1. NiRu [No. 59]: r²SCAN minimum Ni–Ru interatomic distance 2.49 Å
2. P42/mnm MgF2(100) on Pm-3m Ca3SnO(110): r2SCAN+rVV10 with HSE06 band edges valence band lineup (MgF2 measured from Ca3SnO) -8.77 eV, conduction band lineup (MgF2 measured from Ca3SnO) 0.616 eV
3. Ni2MoSe5 [No. 156]: r2SCAN+rVV10 volume 19 A^3/atom
4. Pt2Al3 [No. 164]: r²SCAN Drude plasma frequency 5.5 eV, root-mean-square Fermi velocity 1.06 ×10⁶ m/s, density of states at the Fermi level for both spins 0.17 per eV per atom, electron-phonon coupling strength 0.17, transport EPC parameter 0.17, energy below which phonons contribute 50% of the transport coupling constant λ_tr 19 meV
5. wolframite-type FeVO4 [P2/c]: DFT-LDA (remark: not the ground state; doubtful: it includes the strain energy of another functional's geometry) formation energy -2.1 eV atom⁻¹; vs measured: FeVO4 (P-1): formation enthalpy -277.72 kcal/mol (298 K)
6. Ag2CdGeTe3Se [No. 1]: the study of doping limits (r2SCAN, against HSE06's band edges) p-type Fermi level limit above E_v 0.16 eV, n-type doping limit below the conduction band minimum 0.188 eV
7. beta-molybdenum monoboride [No. 63]: r²SCAN DOS at E_F 0.43 per eV per atom
8. LiFeHfZrO6 [No. 146]: r2SCAN+rVV10 volume 11 A^3/atom